Calculated properties

MnZnO3 (R-3, rhombohedral)
functional: r2SCAN+U
density: 5.72 g/cm³
energy above competing phases: 8 meV/atom

amorphous aluminum phosphorus silicon oxide (P/(Al+P+Si) = 0.25, Si/(Al+P+Si) = 0.14)
functional: r2SCAN+rVV10
remark: a learned potential made the glass
density: 2.725 g/cm³
Young's modulus: 96.230 GPa
mean coordination of the cations: 4.248
mean bond length: 1.705 Å
formation energy: -2.950 eV/atom

tungsten digermanide (I4/mmm, tetragonal), no spin
functional: DFT-r2SCAN
density: 12.10 g/cm³
cohesive energy: 5.12 eV/atom
states at Fermi level: 0.194 per eV per atom
measured: WGe2 (MoSi2 type, I4/mmm): density 12.1 g/cm³ (X-ray density, Ge-rich limit of homogeneity range, X-ray powder diffraction)

a-SiYAlON (27.2 at.% Si, 10.2 at.% Y, 2 at.% Al, 36.4 at.% O and 24.2 at.% N)
functional: r2SCAN+rVV10
remark: a learned potential made the glass
density: 3.513 g/cm³
Young's modulus: 128.058 GPa
mean coordination of the cations: 4.653
mean bond length: 1.937 Å
formation energy: -2.403 eV/atom

GaPtNaO4 (Imma, orthorhombic)
functional: DFT-r2SCAN
density: 7.50 g/cm³
energy above competing phases: 148 meV/atom
cohesive energy: 4.33 eV/atom

WMoSe3Te (P3m1)
functional: r2SCAN+D3(BJ)
density: 8.242 g/cm³
mean distance to the nearest neighbour: 2.562 Å
lattice constant a: 3.354 Å
lattice constant c: 13.33 Å
mean distance from the W site to its 6 nearest neighbours: 2.540 Å

BaZn2Al3 (P6/mmm)
functional: DFT-r2SCAN
density: 4.651 g/cm³
mean distance to the nearest neighbour: 2.815 Å
lattice constant a: 5.829 Å
lattice constant c: 4.235 Å
mean distance from the Zn site to its 6 nearest neighbours: 2.705 Å

a-AlLaYON (37.3 at.% Al, 3.5 at.% La, 2.6 at.% Y, 39.6 at.% O and 17 at.% N)
functional: r2SCAN+rVV10
remark: a learned potential made the glass
density: 3.59 g/cm³

NiTh2P2 (P63/mmc, hexagonal)
functional: DFT-r2SCAN
density: 9.30 g/cm³
energy above competing phases: -12 meV/atom
cohesive energy: 6.15 eV/atom
states at Fermi level: 0.26 per eV per atom

ZnRh2Y2 (Immm, orthorhombic)
functional: r2SCAN+rVV10
density: 7.62 g/cm³
energy above competing phases: -9 meV/atom
cohesive energy: 5.20 eV/atom
states at Fermi level: 0.49 per eV per atom

Sc4Co7Ge6 (Im-3m)
functional: r2SCAN+rVV10
density: 7.25 g/cm³
energy above competing phases: -31 meV/atom
cohesive energy: 5.04 eV/atom
states at Fermi level: 0.29 per eV per atom

CdHg2TeSe2 (Cmc21, orthorhombic)
functional: r2SCAN+rVV10
density: 7.20 g/cm³
energy above competing phases: 44 meV/atom
cohesive energy: 2.11 eV/atom
states at Fermi level: 0.00 per eV per atom

Sn23Ge8RuTe32 (Cm)
functional: r2SCAN+rVV10
density: 6.35 g/cm³
energy above competing phases: 57 meV/atom
cohesive energy: 3.29 eV/atom
states at Fermi level: 0.01 per eV per atom

amorphous hafnium aluminum oxide (Al/(Hf+Al) = 0.46)
functional: r2SCAN+rVV10
remark: a learned potential made the glass
density: 6.998 g/cm³
Young's modulus: 147.009 GPa
mean coordination of the cations: 5.505
mean bond length: 1.991 Å
formation energy: -3.500 eV/atom

CuRuHf4 (P4/mmm, tetragonal)
functional: DFT-r2SCAN
density: 13.11 g/cm³
energy above competing phases: 48 meV/atom
cohesive energy: 6.26 eV/atom
states at Fermi level: 0.67 per eV per atom

Cu5Sc3 (P4/mmm, tetragonal)
functional: DFT-PBEsol
density: 6.24 g/cm³
energy above competing phases: 15 meV/atom
states at Fermi level: 0.63 per eV per atom

amorphous zinc germanium indium oxide (Ge/(Zn+Ge+In) = 0.3, In/(Zn+Ge+In) = 0.06)
functional: r2SCAN+rVV10
remark: a learned potential made the glass
density: 5.43 g/cm³

Al8Os8Ru8Ti6CsAs2 (P4/mmm, tetragonal)
functional: DFT-r2SCAN
density: 10.01 g/cm³
energy above competing phases: 79 meV/atom
cohesive energy: 6.03 eV/atom
states at Fermi level: 0.61 per eV per atom

Co2CrMn5Mo4 (C2/m, monoclinic)
functional: DFT-r2SCAN
density: 9.474 g/cm³
mean distance to the nearest neighbour: 2.443 Å
lattice constant a: 7.973 Å
lattice constant b: 4.620 Å
lattice constant c: 8.335 Å
β of the conventional cell: 108.9 °

WTiN2 (P-6m2, hexagonal)
functional: DFT-r2SCAN
density: 10.89 g/cm³
cohesive energy: 6.71 eV/atom
states at Fermi level: 0.15 per eV per atom

SbTe3 (R-3m, rhombohedral)
functional: vdW-DF3-opt2
density: 6.53 g/cm³
energy above competing phases: 24 meV/atom
states at Fermi level: 0.10 per eV per atom

WYB4 (Pbam, orthorhombic)
functional: DFT-r2SCAN
density: 8.25 g/cm³
energy above competing phases: -44 meV/atom
cohesive energy: 6.78 eV/atom

MgTl2Se2 (R-3m, rhombohedral)
functional: r2SCAN+rVV10
density: 7.16 g/cm³
energy above competing phases: 36 meV/atom
cohesive energy: 3.19 eV/atom

VHf2 (C2/m, monoclinic)
functional: DFT-PBEsol
density: 12.15 g/cm³
mean distance to the nearest neighbour: 2.594 Å
lattice constant a: 9.830 Å
lattice constant b: 4.710 Å
lattice constant c: 5.810 Å
β of the conventional cell: 124.0 °

WHf2 (I4/mmm, tetragonal)
functional: DFT-r2SCAN
density: 15.03 g/cm³
mean distance to the nearest neighbour: 2.850 Å
lattice constant a: 3.384 Å
lattice constant c: 10.44 Å
mean distance from the Hf site to its 14 nearest neighbours: 3.178 Å

In5AlSbAs5 (P1, triclinic)
functional: DFT-r2SCAN
density: 5.234 g/cm³
mean distance to the nearest neighbour: 2.564 Å
lattice constant a: 7.474 Å
lattice constant b: 7.480 Å
lattice constant c: 7.609 Å
mean distance from In to its 4 nearest neighbours: 2.725 Å

MgTi2Se3 (P63/mmc)
functional: DFT-r2SCAN
density: 5.06 g/cm³
energy above competing phases: 93 meV/atom
cohesive energy: 4.36 eV/atom
states at Fermi level: 0.57 per eV per atom

TmPr3 (Pm-3m, cubic)
functional: DFT-r2SCAN
density: 7.08 g/cm³
states at Fermi level: 1.27 per eV per atom

RhZrP (Pnma, orthorhombic)
functional: DFT-r2SCAN
density: 8.15 g/cm³
energy above competing phases: -187 meV/atom
cohesive energy: 6.23 eV/atom
states at Fermi level: 0.08 per eV per atom

RuReNb2 (Fm-3m, cubic)
functional: DFT-r2SCAN
density: 12.27 g/cm³
energy above competing phases: 39 meV/atom
cohesive energy: 6.97 eV/atom
states at Fermi level: 0.74 per eV per atom

CrInO4F (C2/m, monoclinic)
functional: DFT-r2SCAN
density: 3.80 g/cm³

MgIrSb (F-43m)
functional: DFT-r2SCAN
density: 9.35 g/cm³
energy above competing phases: 12 meV/atom
cohesive energy: 4.23 eV/atom
states at Fermi level: 0.57 per eV per atom